We ran r2SCAN+rVV10 on a film of cubic Co(111) on trigonal Ge2Sb2Te5(0001) (remark: this method failed a lab check: work of separation) and found that its work of separation is 1.36 J/m². We ran r2SCAN+rVV10 on Fm-3m CoSi2(110) on R-3 Mo3Te4(10-11) and found that its work of separation is 1.04 J/m², its minimum atom–atom distance between film and substrate is 2.51 Å and its work function of CoSi2 minus that of Mo3Te4 is 0.04 eV. We ran r2SCAN+rVV10 on a film of orthorhombic Sr3Sn2O7(100) on cubic BaSnO3(100) and found that its work of separation is 2.96 J/m², its minimum atom–atom distance between film and substrate is 2.03 Å and its interface dipole is -1.37 eV. We ran r2SCAN+rVV10 on a film of cubic Bi2Ru2O7(110) on cubic TiPtGe(110) (remark: this method failed a lab check: work of separation) and found that its work of separation is 2.92 J/m².